crystal; space group; method; result
Cs2MnRhH6; P-3m1, No. 164; DFT (r2SCAN); "states at the Fermi level per eV per atom of its element (Mn 3d) 0.51; states at the Fermi level per eV per atom of its element (Rh 4d) 0.52; states at the Fermi level per eV per atom of its element (H 1s) 0.085"
ordered SnTe0.5Se0.5; R-3m, No. 166; r2SCAN+rVV10; "states at the Fermi level per eV per atom of its element (Sn 5s) 0.001; states at the Fermi level per eV per atom of its element (Sn 5p) 0.007; states at the Fermi level per eV per atom of its element (Te 5s) 0.002; states at the Fermi level per eV per atom of its element (Te 5p) 0.002; states at the Fermi level per eV per atom of its element (Se 4p) 0.002"
Tl2AgPbBr6; P2_1/c, No. 14; r2SCAN+rVV10; "states at the Fermi level per eV per atom of its element (Tl 6s) 0.033; states at the Fermi level per eV per atom of its element (Tl 6p) 0.008; states at the Fermi level per eV per atom of its element (Ag 4d) 0.33; states at the Fermi level per eV per atom of its element (Pb 6s) 0.30; states at the Fermi level per eV per atom of its element (Pb 6p) 0.031; states at the Fermi level per eV per atom of its element (Br 4p) 0.27"
Ce3Mg2Pt3Ga; Amm2; DFT (r2SCAN); "states at the Fermi level per eV per atom of its element (Ce 5d) 0.89; states at the Fermi level per eV per atom of its element (Ce 4f) 2.07; states at the Fermi level per eV per atom of its element (Pt 5d) 0.15; states at the Fermi level per eV per atom of its element (Ga 4s) 0.044; states at the Fermi level per eV per atom of its element (Ga 4p) 0.71"
CaAg3In2; Cmcm, No. 63; DFT (r2SCAN); "states at the Fermi level per eV per atom of its element (Ca 3d) 0.55; states at the Fermi level per eV per atom of its element (Ag 4d) 0.060; states at the Fermi level per eV per atom of its element (In 5s) 0.075; states at the Fermi level per eV per atom of its element (In 5p) 0.66"
PtZnSi; Pnma, No. 62; DFT (r2SCAN); "states at the Fermi level per eV per atom of its element (Pt 5d) 0.16; states at the Fermi level per eV per atom of its element (Zn 3d) 0.010; states at the Fermi level per eV per atom of its element (Si 3p) 0.23"
Mn4ZnInC2; P-6m2; DFT (r2SCAN); "states at the Fermi level per eV per atom of its element (Mn 3d) 0.42; states at the Fermi level per eV per atom of its element (Zn 3d) 0.008; states at the Fermi level per eV per atom of its element (In 5s) 0.023; states at the Fermi level per eV per atom of its element (In 5p) 0.11; states at the Fermi level per eV per atom of its element (C 2p) 0.061"
La2Ni3AuGa4; P-4m2, No. 115; DFT (r2SCAN); "states at the Fermi level per eV per atom of its element (La 5d) 0.90; states at the Fermi level per eV per atom of its element (La 4f) 0.090; states at the Fermi level per eV per atom of its element (Ni 3d) 0.63; states at the Fermi level per eV per atom of its element (Au 5d) 0.15; states at the Fermi level per eV per atom of its element (Ga 4s) 0.051; states at the Fermi level per eV per atom of its element (Ga 4p) 0.61"